O1 S1 Sr2 in R-3m by PET-MAD-S 1.6+D3(BJ) (machine-learned potential) => cell volume (hexagonal axes) 259.1 Å³, number of atoms in the cell 12
As4 Au3 Ba2 Cu1 in P-4m2 by r2SCAN meta-GGA => cell volume (10 atoms) 225.5 Å³
Cd2 F6 Sr1 in P-31m by r2SCAN meta-GGA => cell volume 149.4 Å³, number of formula units Z 1, volume per atom 16.60 Å³
F4 Mg1 Sr1 in Cmc2₁ by DFT (PBE) => cell volume (24 atoms) 333.6 Å³